DFT results

- Cs2LaAcO4 [P2/m]: DFT-r2SCAN NN La–O separation 2.48 Å, NN Ac–O separation 2.54 Å, NN Cs–O separation 3.14 Å
- Li5Mn6O12 [P1]: r²SCAN+U NN Mn–O separation 1.88 Å, NN Li–O separation 1.98 Å
- C7H14Cl2N4O2Zn [P-1]: r²SCAN+rVV10 NN H–Cl separation 2.26 Å
- SrMgGe [Pnma]: DFT-r2SCAN NN Mg–Ge separation 2.80 Å, NN Sr–Ge separation 3.25 Å
- C12H8AgF6N6P [P-1]: r²SCAN+rVV10 NN C–H separation 1.08 Å, d_NN(N–N) 1.31 Å, NN C–N separation 1.33 Å, NN P–F separation 1.61 Å, NN Ag–N separation 2.21 Å
- Cr2Mn [Cmcm]: DFT-r2SCAN NN Cr–Mn separation 2.59 Å
- Cr5Ta3N4 [P4mm]: DFT-r2SCAN NN Cr–N separation 1.93 Å, NN Ta–N separation 2.14 Å
- (NO2)RuF6 [Cmmm]: r²SCAN+rVV10 NN N–O separation 1.11 Å, NN Ru–F separation 1.86 Å
- RbTl(HF2)2 [I422]: DFT-r2SCAN NN H–F separation 1.14 Å, NN Rb–F separation 2.89 Å, NN Tl–F separation 2.89 Å
- KNbSi2O7 [P4bm]: DFT-r2SCAN NN Si–O separation 1.60 Å, NN Nb–O separation 1.78 Å, NN K–O separation 2.86 Å
- Ba2RhSn6 [P-3m1]: DFT-r2SCAN NN Rh–Sn separation 2.71 Å, NN Ba–Sn separation 3.58 Å
- NbNi2Pd3 [Cmmm]: DFT-r2SCAN NN Ni–Pd separation 2.63 Å, NN Nb–Ni separation 2.65 Å, d_NN(Pd–Pd) 2.65 Å
- Ca3PaZr2P6 [C2/m]: DFT-r2SCAN NN Zr–P separation 2.70 Å, NN Pa–P separation 2.74 Å, NN Ca–P separation 2.88 Å
- SrRh2Sn4 [Pnma]: DFT-r2SCAN NN Rh–Sn separation 2.71 Å, NN Sr–Sn separation 3.20 Å
- Ag2CdSiTe2Se2 [Fmm2]: r²SCAN+rVV10 NN Si–Se separation 2.30 Å, NN Si–Te separation 2.51 Å, NN Ag–Se separation 2.62 Å, NN Cd–Se separation 2.74 Å
- CeMg2Si2-type BaPd2As2: DFT-r2SCAN NN Pd–As separation 2.56 Å, NN Ba–As separation 3.48 Å
- MnFePd6 [P4/mmm]: DFT-r2SCAN NN Fe–Pd separation 2.72 Å, d_NN(Pd–Pd) 2.72 Å, NN Mn–Pd separation 2.74 Å
- Li2CrO4·2H2O [P212121]: DFT-r2SCAN NN O–H separation 0.97 Å, NN Cr–O separation 1.61 Å, NN Li–O separation 1.92 Å
- Na7Al2Sb5 [P21/m]: r²SCAN+rVV10 NN Al–Sb separation 2.71 Å, NN Na–Sb separation 3.08 Å
- MnPtCu4 [C2/m]: DFT-r2SCAN d_NN(Cu–Cu) 2.59 Å, NN Mn–Cu separation 2.61 Å, NN Pt–Cu separation 2.61 Å
- TiOF2 [P4/mmm]: DFT-r2SCAN NN Ti–O separation 1.83 Å, NN Ti–F separation 1.95 Å
- Ba8SrIn4N [I4/m]: DFT-r2SCAN NN Ba–N separation 2.66 Å, NN Sr–N separation 2.92 Å, NN Ba–In separation 3.58 Å
- Na2HfSeS2 [C2/m]: DFT-r2SCAN NN Hf–S separation 2.53 Å, NN Hf–Se separation 2.72 Å, NN Na–Se separation 2.78 Å, NN Na–S separation 2.79 Å
- LaCoSn5 [P4/mmm]: DFT-r2SCAN NN Co–Sn separation 2.75 Å, NN La–Sn separation 3.28 Å